Task: estimate the r2SCAN with HSE06 band edges result for N replacing S in InZn$_2$AgS$_4$ (I$\bar{4}$2m) (at the chemical potential limit most favorable to the defect).
Answer: ΔH$_f$ (E$_F$ = E$_{VBM}$ + E$_g$/2) 3.22 eV

Q: What does r²SCAN give for lithium scandium diphosphate (LiScP$_2$O$_7$) (P2$_1$)?
A: The refractive index for light polarized at θ = 11° from z and φ = 0° from x is 1.614, the refractive index for polarisation parallel to the b-axis is 1.635 and the refractive index for light polarized at θ = 79° from z and φ = 180° from x is 1.651.